At the r²SCAN+rVV10 level, erbium cobalt bromide (Er6CoBr10) [P-1] shows a main component Vzz of the EFG tensor at Co of 10.9 ×10²¹ V/m², an EFG asymmetry parameter η at the Co site of 0.07, a modulus of the cobalt nuclear quadrupole coupling e²Qq/h of 111 MHz and a frequency of the uppermost Co NQR line of 23.8 MHz.
At the r²SCAN level, BaCuAlGe2 [I-4m2] shows a main component Vzz of the EFG tensor at Ge of 10.8 ×10²¹ V/m², an EFG asymmetry parameter η at the Ge site of 0.35, a modulus of the germanium nuclear quadrupole coupling e²Qq/h of 51.4 MHz and a frequency of the uppermost Ge NQR line of 8.48 MHz.
At the r²SCAN level, intermetallic Y4Pt3Ga [Pmm2] shows a main component Vzz of the EFG tensor at Ga of 5.52 ×10²¹ V/m², an EFG asymmetry parameter η at the Ga site of 0.21, a modulus of the gallium nuclear quadrupole coupling e²Qq/h of 22.8 MHz and a frequency of the uppermost Ga NQR line of 11.5 MHz.
At the r²SCAN level, La5CO4 [I4/m] shows a main component Vzz of the EFG tensor at C of 0.55 ×10²¹ V/m², an EFG asymmetry parameter η at the C site of 0.00, a main component Vzz of the EFG tensor at O of 0.39 ×10²¹ V/m², an EFG asymmetry parameter η at the O site of 0.61, a modulus of the oxygen nuclear quadrupole coupling e²Qq/h of 0.241 MHz and a frequency of the uppermost O NQR line of 0.068 MHz.
At the r²SCAN+rVV10 level, In2Sn5Bi2 [C2/m] shows a main component Vzz of the EFG tensor at In of -4.99 ×10²¹ V/m², an EFG asymmetry parameter η at the In site of 0.99, a modulus of the indium nuclear quadrupole coupling e²Qq/h of 93.2 MHz, a frequency of the uppermost In NQR line of 14.2 MHz, a main component Vzz of the EFG tensor at Bi of -6.35 ×10²¹ V/m² and an EFG asymmetry parameter η at the Bi site of 0.38.
At the r²SCAN level, Y5PtCu2 [I4/mcm] shows a main component Vzz of the EFG tensor at Cu of 5.72 ×10²¹ V/m², an EFG asymmetry parameter η at the Cu site of 0.88, a modulus of the copper nuclear quadrupole coupling e²Qq/h of 30.4 MHz and a frequency of the uppermost Cu NQR line of 17.1 MHz.
According to r²SCAN, LaRhGe [P21/c] has a main component Vzz of the EFG tensor at Ge of -10.7 ×10²¹ V/m², an EFG asymmetry parameter η at the Ge site of 0.95, a modulus of the germanium nuclear quadrupole coupling e²Qq/h of 50.6 MHz and a frequency of the uppermost Ge NQR line of 7.78 MHz.
According to r²SCAN+U, silver magnesium cobalt fluoride (AgMgCo2F8) [Amm2] has a main component Vzz of the EFG tensor at Co of 8.20 ×10²¹ V/m², an EFG asymmetry parameter η at the Co site of 0.68, a modulus of the cobalt nuclear quadrupole coupling e²Qq/h of 83.3 MHz and a frequency of the uppermost Co NQR line of 17.0 MHz.
According to r²SCAN, Ca3Pt3CuAs4 [Pmmm] has a main component Vzz of the EFG tensor at Cu of -1.48 ×10²¹ V/m², an EFG asymmetry parameter η at the Cu site of 0.63, a modulus of the copper nuclear quadrupole coupling e²Qq/h of 7.88 MHz and a frequency of the uppermost Cu NQR line of 4.20 MHz.
At the r²SCAN level, intermetallic Ba8PdPt2In [P2/m] shows a main component Vzz of the EFG tensor at Pd of -4.71 ×10²¹ V/m², a modulus of the palladium nuclear quadrupole coupling e²Qq/h of 75.2 MHz, a frequency of the uppermost Pd NQR line of 22.6 MHz, a main component Vzz of the EFG tensor at In of 7.97 ×10²¹ V/m² and an EFG asymmetry parameter η at the In site of 0.94.
At the r²SCAN+U level, K5NaCe2(SO4)6 [C2/m] shows a main component Vzz of the EFG tensor at Na of 0.59 ×10²¹ V/m², an EFG asymmetry parameter η at the Na site of 0.23, a modulus of the sodium nuclear quadrupole coupling e²Qq/h of 1.50 MHz and a frequency of the uppermost Na NQR line of 0.754 MHz.
According to r²SCAN+rVV10, Tl8SeI3Cl3 [R-3m] has a main component Vzz of the EFG tensor at Cl of -1.49 ×10²¹ V/m², an EFG asymmetry parameter η at the Cl site of 0.73, a modulus of the chlorine nuclear quadrupole coupling e²Qq/h of 2.95 MHz and a frequency of the uppermost Cl NQR line of 1.60 MHz.
At the r²SCAN+rVV10 level, BaMnZnP [P4/nmm] shows a main component Vzz of the EFG tensor at Ba of -10.4 ×10²¹ V/m², an EFG asymmetry parameter η at the Ba site of 0.00, a modulus of the barium nuclear quadrupole coupling e²Qq/h of 59.2 MHz, a frequency of the uppermost Ba NQR line of 29.6 MHz, a main component Vzz of the EFG tensor at Mn of 1.57 ×10²¹ V/m² and an EFG asymmetry parameter η at the Mn site of 0.00.
According to r²SCAN, SrIr2SnSb [P4/nmm] has a main component Vzz of the EFG tensor at Sb of -8.74 ×10²¹ V/m², an EFG asymmetry parameter η at the Sb site of 0.00, a modulus of the antimony nuclear quadrupole coupling e²Qq/h of 115 MHz and a frequency of the uppermost Sb NQR line of 34.4 MHz.
At the r²SCAN level, intermetallic La2Pt9In [Cmmm] shows a main component Vzz of the EFG tensor at La of 15.7 ×10²¹ V/m², an EFG asymmetry parameter η at the La site of 0.19, a modulus of the lanthanum nuclear quadrupole coupling e²Qq/h of 78.1 MHz, a frequency of the uppermost La NQR line of 16.7 MHz, a main component Vzz of the EFG tensor at In of 16.4 ×10²¹ V/m² and an EFG asymmetry parameter η at the In site of 0.87.
According to r²SCAN, AgBS2 [R3c] has a main component Vzz of the EFG tensor at Ag of 14.9 ×10²¹ V/m², an EFG asymmetry parameter η at the Ag site of 0.38, a main component Vzz of the EFG tensor at B of 2.44 ×10²¹ V/m², an EFG asymmetry parameter η at the B site of 0.17, a modulus of the boron nuclear quadrupole coupling e²Qq/h of 2.39 MHz and a frequency of the uppermost B NQR line of 1.20 MHz.
At the r²SCAN+rVV10 level, potassium titanium selenide (K2TiSe3) [C2/c] shows a main component Vzz of the EFG tensor at K of 1.68 ×10²¹ V/m², an EFG asymmetry parameter η at the K site of 0.36, a modulus of the potassium nuclear quadrupole coupling e²Qq/h of 2.45 MHz, a frequency of the uppermost K NQR line of 1.25 MHz, a main component Vzz of the EFG tensor at Ti of -1.06 ×10²¹ V/m² and an EFG asymmetry parameter η at the Ti site of 0.75.
According to r²SCAN, hafnium germanide (HfGe) [Cmcm] has a main component Vzz of the EFG tensor at Hf of -3.76 ×10²¹ V/m², an EFG asymmetry parameter η at the Hf site of 0.17, a modulus of the hafnium nuclear quadrupole coupling e²Qq/h of 306 MHz, a frequency of the uppermost Hf NQR line of 65.5 MHz, a main component Vzz of the EFG tensor at Ge of -6.47 ×10²¹ V/m² and an EFG asymmetry parameter η at the Ge site of 0.57.
According to r²SCAN, HfSnAs2 [P-6m2] has a main component Vzz of the EFG tensor at Hf of -9.57 ×10²¹ V/m², an EFG asymmetry parameter η at the Hf site of 0.00, a modulus of the hafnium nuclear quadrupole coupling e²Qq/h of 780 MHz, a frequency of the uppermost Hf NQR line of 167 MHz, a main component Vzz of the EFG tensor at Sn of -1.74 ×10²¹ V/m² and an EFG asymmetry parameter η at the Sn site of 0.00.
At the r²SCAN level, europium aluminum phosphide (Eu3Al2P4) [C2/c] shows a main component Vzz of the EFG tensor at Al of 0.43 ×10²¹ V/m², an EFG asymmetry parameter η at the Al site of 0.40, a modulus of the aluminum nuclear quadrupole coupling e²Qq/h of 1.51 MHz and a frequency of the uppermost Al NQR line of 0.440 MHz.
According to r²SCAN+rVV10, LaGeI [P-3m1] has a main component Vzz of the EFG tensor at La of -2.25 ×10²¹ V/m², an EFG asymmetry parameter η at the La site of 0.00, a modulus of the lanthanum nuclear quadrupole coupling e²Qq/h of 11.2 MHz, a frequency of the uppermost La NQR line of 2.40 MHz, a main component Vzz of the EFG tensor at Ge of -11.6 ×10²¹ V/m² and an EFG asymmetry parameter η at the Ge site of 0.00.
At the r²SCAN level, MgZr6Bi [Amm2] shows a main component Vzz of the EFG tensor at Mg of 2.19 ×10²¹ V/m², an EFG asymmetry parameter η at the Mg site of 0.21, a modulus of the magnesium nuclear quadrupole coupling e²Qq/h of 10.5 MHz, a frequency of the uppermost Mg NQR line of 3.13 MHz, a main component Vzz of the EFG tensor at Bi of 10.1 ×10²¹ V/m² and an EFG asymmetry parameter η at the Bi site of 0.38.
At the r²SCAN+U level, Co2FeGeO6 [R3] shows a main component Vzz of the EFG tensor at Fe of 1.42 ×10²¹ V/m², an EFG asymmetry parameter η at the Fe site of 0.00, a main component Vzz of the EFG tensor at Ge of 1.83 ×10²¹ V/m², an EFG asymmetry parameter η at the Ge site of 0.00, a modulus of the germanium nuclear quadrupole coupling e²Qq/h of 8.68 MHz and a frequency of the uppermost Ge NQR line of 1.45 MHz.
At the r²SCAN+rVV10 level, strontium tin selenide (SrSnSe2) [P2_1/c] shows a main component Vzz of the EFG tensor at Sr of 3.10 ×10²¹ V/m², an EFG asymmetry parameter η at the Sr site of 0.29, a modulus of the strontium nuclear quadrupole coupling e²Qq/h of 22.8 MHz, a frequency of the uppermost Sr NQR line of 3.78 MHz, a main component Vzz of the EFG tensor at Sn of -10.9 ×10²¹ V/m² and an EFG asymmetry parameter η at the Sn site of 0.23.